We ran r2SCAN on TaNb5 (space group #12) and found that its softest optical mode frequency at q = 0 (negative if unstable) is 98.58 cm^-1.
We ran r2SCAN+rVV10 shifted to the HSE06 gap on Tl2Y2US6 (space group #12) and found that its refractive index at 589 nm nearly normal to the ab plane is 2.36, its n(589 nm) at 6° from the a axis is 2.40 and its n(589 nm) at 3° from the b axis is 2.42.